Computed values

1. Rb3Ni2F8 (space group Pmma): r2SCAN+U unit cell volume (Z = 2) 415.7 Å³, volume per atom 15.99 Å³
2. AlRhRuTa (space group P4mm): PBEsol unit cell volume (4 atoms) 57.42 Å³
3. Al5Pd4Ti (space group P4/mmm): r2SCAN unit cell volume (10 atoms) 146.0 Å³
4. PbCl2 (space group Fm-3m): PBEsol unit cell volume 331.8 Å³, number of atoms in the cell 12
5. Pb2SeTe (space group R-3m): LDA unit cell volume (hexagonal axes) 353.6 Å³, number of formula units Z 3, volume per atom 29.46 Å³
6. (C2H4O)(Br2) (space group Cmcm): r2SCAN+D4 unit cell volume (Z = 4) 550.4 Å³, volume per atom 15.29 Å³
7. Al3B5N8 (space group Pm): PBE+D3(BJ) unit cell volume 155.4 Å³, number of formula units Z 1
8. Sn2MnSr (space group I4/mmm): PBE (remark: not the ground state) unit cell volume (Z = 4) 455.3 Å³